Computed values

formula  space group  theory  result
AgZn2AlTeS3  Pmn21  r2SCAN meta-GGA  unit cell volume 361.8 Å³; number of formula units Z 2
TiAlSi  Cmcm  r2SCAN meta-GGA  volume of the unit cell 178.4 Å³; number of atoms in the cell 12
KCa2TaO5  Immm  MACE-MPA-0 (machine-learned potential)  volume of the unit cell 267.0 Å³; number of atoms in the cell 18
NpIr2  R-3m  r2SCAN meta-GGA  volume of the conventional unit cell (hexagonal axes, Z = 6) 324.8 Å³; volume per atom 18.04 Å³
Zr4Al3C6  P63/mmc  r2SCAN meta-GGA  volume of the conventional unit cell (26 atoms) 320.8 Å³; volume per atom 12.34 Å³
Sr2Ta2O7  Cmcm  r2SCANh  cell volume V 612.9 Å³; number of atoms in the cell 44; volume per atom 13.93 Å³
GaAl5P5As  P3m1  GFN1-xTB (tight binding)  cell volume 259.7 Å³; number of formula units Z 1
HfTi4C5  I4/mmm  PET-MAD-S 1.6 (machine-learned potential)  unit cell volume 214.5 Å³; number of formula units Z 2; volume per atom 10.73 Å³
Cs4Ni2Te5S  P1  r2SCAN+rVV10  cell volume V 433.3 Å³; number of formula units Z 1
rutile GeO2  -  r2SCAN meta-GGA  volume of the conventional unit cell (Z = 2) 56.49 Å³
AsF  P21/m  r2SCAN+rVV10  conventional cell volume 71.00 Å³; number of formula units Z 2; volume per atom 17.75 Å³
ZrTaW  Imma  DFT (PBEsol)  unit cell volume 222.9 Å³; number of formula units Z 4
Ba2Y2AgAuTe6  Amm2  DFT (PBEsol)  unit-cell volume (Z = 2) 739.7 Å³; volume per atom 30.82 Å³
TlInCuCl2Br2  Cmcm  DFT (PBEsol)  cell volume 706.3 Å³; number of atoms in the cell 28; volume per atom 25.22 Å³
Hf3Sn2O8  P21/c  r2SCAN meta-GGA  unit cell volume (52 atoms) 702.5 Å³; volume per atom 13.51 Å³
Ta2Ti3C2N3  P3m1  r2SCAN meta-GGA  unit cell volume (Z = 1) 105.4 Å³
WC-type MoP  -  SevenNet-0 (machine-learned potential)  cell volume V 29.20 Å³; number of atoms in the cell 2
L12 Pd3Fe  Pm-3m  DFT (PBEsol)  unit cell volume 55.76 Å³; number of atoms in the cell 4; volume per atom 13.94 Å³
Sr2SnI6  R-3m  DFT-LDA  volume of the conventional unit cell (hexagonal axes, 27 atoms) 1094 Å³; volume per atom 40.53 Å³
Cu2ZnSiTe4  Pmn21  r2SCAN+rVV10  unit cell volume 418.7 Å³; number of formula units Z 2; volume per atom 26.17 Å³
Cu3Al3SeS5  P31m  r2SCAN meta-GGA  conventional cell volume (12 atoms) 228.4 Å³
InN  P-6m2  DFT-LDA  cell volume V 25.18 Å³; number of atoms in the cell 2
Sr6Rh2Sn  Immm  r2SCAN meta-GGA  volume of the conventional unit cell 1218 Å³; number of formula units Z 4
low clinoenstatite MgSiO3  -  PET-OMAD-S (machine-learned potential)  conventional cell volume 418.1 Å³; number of atoms in the cell 40; volume per atom 10.45 Å³